Simulation summary

B<sub>2</sub>CaCo<sub>2</sub> [Fddd] | DFT-r2SCAN | D<sub>calc</sub> 5.01 g/cm³ | E<sub>hull</sub> (compound itself excluded from the hull) 32 meV/atom | cohesive energy (E<sub>coh</sub>) 5.08 eV per atom | density of states at the Fermi energy 0.20 per eV per atom
GeO<sub>4</sub>Ti [I4<sub>1</sub>md] | DFT-r2SCAN | D<sub>calc</sub> 5.16 g/cm³ | E<sub>hull</sub> (compound itself excluded from the hull) 49 meV/atom | cohesive energy (E<sub>coh</sub>) 5.82 eV per atom